Crystal; Symmetry; System; Theory; Result
RbInTe2; I4/mcm, #140; -; PBEsol; "lowest ω_opt(Γ) (< 0 if imaginary) 42.82 cm^-1; average linear thermal expansion coefficient at 300 K 27.52 10⁻⁶/K; α_⊥c(300 K) 33.06 10⁻⁶/K; c-axis coefficient of thermal expansion (CTE) at 300 K 16.43 10⁻⁶/K; Grüneisen γ(300 K) 1.263; heat capacity at constant pressure (300 K) 100.96 J/(mol K)"
Ir2HgTe; P-6m2, #187; element: Te; PBEsol, harmonic; "PBEsol first phonon gap edge ratio (upper/lower, 1 if gapless) 1; PBEsol zero-point energy 22.0 meV/atom; harmonic lattice entropy at 298 K from PBEsol phonons 166.8 J/(mol K); vibrational heat capacity at 298 K from PBEsol harmonic phonon calculations 96.8 J/(mol K); average Te vibrational frequency (PBEsol) 141 cm^-1; PBEsol rms displacement of Te along one axis at 298 K 0.073 Å"
Li2CdF4; C2/m, #12; -; PBEsol, harmonic; "PBEsol first phonon gap edge ratio (upper/lower, 1 if gapless) 1; PBEsol zero-point energy 50.3 meV/atom; harmonic lattice entropy at 298 K from PBEsol phonons 175.0 J/(mol K)"
KCdBi; P4/nmm; -; PET-OMAD-S (machine-learned potential); "lowest ω_opt(Γ) (< 0 if imaginary) 30.09 cm^-1; average linear thermal expansion coefficient at 300 K 30.86 10⁻⁶/K; α_⊥c(300 K) 42.04 10⁻⁶/K; c-axis coefficient of thermal expansion (CTE) at 300 K 8.493 10⁻⁶/K; Grüneisen γ(300 K) 1.470; heat capacity at constant pressure (300 K) 76.77 J/(mol K)"